At the r2SCAN+U level, triclinic Gd2 O7 V2 [P-1, no. 2] shows a fully spin-polarised energy range at the top of the valence band of 2.51 eV and a CBM offset between the two spin channels of 0.63 eV.